Computed values

A Fe dopant on an Ir site in hexagonal Mo<sub>2</sub>Ir<sub>3</sub>Rh<sub>3</sub> [P-6m2] (substitution level 1/9) was studied in GGA-PBEsol, where its substitution energy equals 0.42 eV.

Within HSE, a Ta dopant on a Nb site in trigonal HfNb<sub>2</sub>C<sub>3</sub> [P-3m1] (substitution level 1/8) is found to have a substitution energy of -0.17 eV.

An I dopant on a Se site in tetragonal Cs<sub>4</sub>KCuO<sub>2</sub>Se [P4/mmm] (substitution level 1/4) was studied in mBEEF (remark: doubtful: it includes the strain energy of another functional's geometry), where its substitution energy equals 0.49 eV.

Within HSE, a P dopant on a N site (site 1 of 3) in hexagonal Ta<sub>2</sub>Nb<sub>4</sub>CN<sub>5</sub> [P-6m2] (substitution level 1/20) is found to have a substitution energy of 2.90 eV.

A Sb dopant on a S site (site 3 of 3) in trigonal MgCdSSe [P3m1] (substitution level 1/9) was studied in r2SCAN+D3(BJ)-ATM, where its substitution energy equals 3.74 eV.

A Pt dopant on a Pd site (site 1 of 4) in tetragonal LaHf<sub>2</sub>Pd<sub>9</sub> [P4/mmm] (substitution level 1/18) was studied in r2SCAN+SOC (remark: doubtful: it includes the strain energy of another functional's geometry), where its substitution energy equals -0.14 eV.

A Cd dopant on an Al site (site 4 of 5) in trigonal Ti<sub>4</sub>CuAl<sub>5</sub> [P3m1] (substitution level 1/20) was studied in GGA-PBEsol, where its substitution energy equals 0.85 eV.

Within HSE, a vanadium dopant on a Hf site in tetragonal Hf<sub>4</sub>SiP [P4/mcc] (substitution level 1/16) is found to have a substitution energy of 1.28 eV.

Within PET-OMat-S (machine-learned potential), Cd substituting for Y in YB4 [P4/mbm] (1 in 8) is found to have a substitution energy of 4.70 eV.

Within HSE, Zr substituting for Pt in 1T-PtSe2 [P-3m1] (1 in 9) (remark: doubtful: it includes the strain energy of another functional's geometry) is found to have a substitution energy of -2.45 eV.

Within PET-OMat-S (machine-learned potential), an In dopant on a Mg site in tetragonal MgZr<sub>6</sub>Al [P4/mmm] (substitution level 1/4) is found to have a substitution energy of -1.15 eV.

A Zn dopant on a Si site in orthorhombic FeAl<sub>3</sub>Si<sub>2</sub> [Pbcn] (substitution level 1/8) was studied in r²SCAN, where its substitution energy equals 0.44 eV.

Within r²SCAN, a S dopant on an O site (next to 2 Nb and 1 V) in monoclinic VNbO<sub>4</sub> [P2/c] (substitution level 1/16) is found to have a substitution energy of 4.14 eV.

Pt substituting for Ir in Ba4IrO6 [R-3c] (1 in 4) was studied in PET-OMat-S (machine-learned potential), where its substitution energy equals 0.10 eV.

An Y dopant on a Zr site in rhombohedral Zr<sub>2</sub>ZnGa<sub>3</sub> [R-3m] (substitution level 1/8) was studied in HSE, where its substitution energy equals 0.15 eV.

Within GGA-PBEsol, Cd substituting for Ag (site 3 of 3) in CaAg6Al6 [C2/m] (1 in 12) is found to have a substitution energy of 0.55 eV.